Q: What does r2SCAN give for La2NiIrO6 [P21/c]?
A: The average volume per atom is 12.4 Å3/atom.

Task: estimate the r²SCAN+rVV10 result for Tl2HgS2 [P-1].
Answer: formation energy per atom -0.31 eV atom⁻¹

Q: What does HSE06 give for Mg2HgZn2S5 [R3m]?
A: The lowest zone-centre optic mode frequency (negative when imaginary) is 28.54 1/cm.

Q: What does r2SCAN give for Mg2VO3(PO4) [Cm] (at 300 K)?
A: The cutoff frequency for 50% of the phonon heat transport is 79 1/cm and the cutoff frequency for 90% of the phonon heat transport is 266 1/cm.

Q: What does r2SCAN give for Ca3Ir2Ge3 [Cmcm]?
A: The density of states at the Fermi level with spin-orbit coupling is 0.51 per eV per atom.

Task: estimate the TM result for IrRu5 [Cmmm] (-1% biaxial strain in the (001) plane).
Answer: DOS within ~0.2 eV of EF 0.987 states/eV per atom

Q: What does r²SCAN+U give for Co2AlO4 [Imma]?
A: The stiffness coefficient c44 is 122 GPa, the stiffness coefficient c55 is 126 GPa and the stiffness coefficient c66 is 61.9 GPa.

Q: What does r2SCAN give for Y11Ir4In9 [Cmmm]?
A: The density of states at the Fermi level with spin-orbit coupling is 0.50 per eV per atom.

Q: What does HSE06 give for As2SeS2 [P21/c]?
A: The computed bandgap energy is 2.47 eV.
Experimentally, As2SeS2 (amorphous) has an optical gap of 2.1 eV.

Task: estimate the r2SCAN result for KVO2(SO4) [P212121] (at 300 K).
Answer: κL along b in a single 100 nm grain 0.76 W/m·K and lattice thermal conductivity along the c axis within a single 100 nm grain 0.79 W/m·K

Task: estimate the r²SCAN, static, by perturbation theory result for Dy6CdTiO12 [Cm].
Answer: static powder d_eff 2.67 pm/V and maximum co-polarised NLO coefficient d in the static limit 4.71 pm/V

Q: What does r2SCAN give for Ho2RhSi3 [P63/mmc]?
A: The 5d orbital population per Ho atom (occupied states) is 2.2, the mean energy of the filled holmium 5d states measured from the Fermi level is -2.80 eV, the 4d orbital population per Rh atom (occupied states) is 8.4, the mean energy of the filled rhodium 4d states measured from the Fermi level is -2.83 eV, the 3p orbital population per Si atom (occupied states) is 2.9 and the mean energy of the filled silicon 3p states measured from the Fermi level is -3.58 eV.

Q: What does r²SCAN+rVV10 give for KScTeSe [R3m]?
A: The rms thermal displacement of K atoms parallel to c at 298 K is 0.119 Å, the root mean square atomic displacement (K, ⊥ c, 298 K) is 0.133 Å, the rms thermal displacement of Sc atoms parallel to c at 298 K is 0.105 Å, the root mean square atomic displacement (Sc, ⊥ c, 298 K) is 0.098 Å, the rms thermal displacement of Te atoms parallel to c at 298 K is 0.095 Å and the root mean square atomic displacement (Te, ⊥ c, 298 K) is 0.097 Å.

Task: estimate the r²SCAN+rVV10 result for a (100) slab of Sn3Te2Se [Pnma].
Answer: VBM depth below vacuum 4.52 eV

Q: What does r2SCAN give for MgPt3Si2 [C2/m]?
A: The formation energy per atom is -0.73 eV atom⁻¹.

Task: estimate the r2SCAN result for TaNiAu [C2/m].
Answer: stiffness coefficient c11 380 GPa, stiffness coefficient c12 155 GPa, stiffness coefficient c13 160 GPa, stiffness coefficient c22 227 GPa, stiffness coefficient c23 217 GPa and stiffness coefficient c33 286 GPa

Task: estimate the r2SCAN result for SrAuGa6 [P4/mmm].
Answer: volume-normalised absorption cross-section of a small spherical particle in water over 400–700 nm 12 μm²/μm³ and volume-normalised absorption cross-section of a small spherical particle in water over 700–1350 nm 4.9 μm²/μm³

Q: What does r2SCAN give for amorphous Ta73Y27 oxide (remark: a learned potential made the glass)?
A: The static dielectric constant is 17.773.

Q: What does r2SCAN give for Ti6Ni5Ga [P-1]?
A: The modulus of rigidity (G) is 48.0 GPa, the Young's modulus (Y) is 131 GPa, the Poisson's ratio ν is 0.36, the volumetric mass density is 6.53 g/cc, the bulk modulus −V(∂P/∂V) is 156 GPa and the elastic anisotropy (universal index) is 0.24.

Task: estimate the r2SCAN result for Cs2Rb4O [I4/mmm] (remark: the magnetic order is undecided).
Answer: largest site-resolved magnetic moment 0.02 μ_B, Js 0.01 T and magnitude of the spin polarisation P at the Fermi energy 3 %

Q: What does r2SCAN give for K4Al3Si3O12Cl [P-43n]?
A: The refractive index is 1.484.

Task: estimate the r2SCAN result for Ba4Pt3Ge [Pmm2].
Answer: reflectance trough wavelength 480 nm and reflectance at the local minimum of the reflection spectrum 37 %

Q: What does r²SCAN+rVV10 with HSE06 band edges give for a selenium self-interstitial in high-temperature germanium diselenide (in the growth that favours it most) (remark: further charges may be stable)?
A: The defect formation energy of the +2 charge state for EF at the valence band edge is 0.10 eV, the defect formation energy of the +1 charge state for EF at the valence band edge is 0.38 eV, the defect formation energy of the 0 charge state for EF at the valence band edge is 0.65 eV, the defect formation energy of the -1 charge state for EF at the valence band edge is 3.07 eV and the defect formation energy of the -2 charge state for EF at the valence band edge is 5.46 eV.

Q: What does r2SCAN give for Ba2Zn2SiN4 [C2/c]?
A: The average volume per atom is 15.2 Å3/atom.

Task: estimate the r2SCAN result for Li2RaSe2 [I4/mmm].
Answer: in-plane electron effective mass m*ab 0.38 m_0 and electron effective mass along [001] 43 m_0

Q: What does r²SCAN with spin–orbit coupling give for p-type transport in Li2SnSe3 [Cc]?
A: The thermopower S with 1e+18 carriers/cm³ at 300 K is 510 μV/K, the thermopower S with 1e+19 carriers/cm³ at 300 K is 315 μV/K, the thermopower S with 1e+20 carriers/cm³ at 300 K is 144 μV/K and the thermopower S with 1e+21 carriers/cm³ at 300 K is 54 μV/K.

Q: What does r²SCAN+rVV10 give for Y3BiSe [Pnma]?
A: The resistivity × MFP, worst axis is 106 ×10⁻¹⁶ Ω m².

Q: What does r²SCAN+rVV10 give for Ag3HfCl8 [C222]?
A: The magnetic moment per atom is 0.03 μ_B/atom.

Q: What does PBE0-1/3 give for Ti2MoTe6 [P-6m2] (remark: doubtful: the step to a band edge, which was taken from another method's bands, may not hold here)?
A: The computed minimum direct energy gap is 2.241 eV.

Q: What does r²SCAN shifted to the HSE06 gap with spin–orbit coupling give for K2CaCdBi2 [Ibam]?
A: The computed onset–gap separation (E_onset − E_gap) is 0.17 eV, the lowest photon energy with direct absorption coefficient α_dir ≥ 10 μm⁻¹ is 1.48 eV, the 589 nm absorption coefficient due to k-conserving transitions is 24 per μm and the theoretical maximum power conversion efficiency of a 0.5 μm thick solar cell from direct absorption is 16.8 %.

Task: estimate the r2SCAN result for the amorphous Ta0.9Lu0.1O2.4–GaN interface (remark: a learned potential made the glass).
Answer: ρ (insulator) 7.033 g/cc and insulator ε∞ 3.864

Task: estimate the r²SCAN+rVV10 with HSE06 band edges result for aluminum substituting for magnesium in MgZnTe2 [I-42d].
Answer: number of unpaired electrons (q = +1) 0.00, number of unpaired electrons (q = 0) 1 and number of unpaired electrons (q = -1) 0.00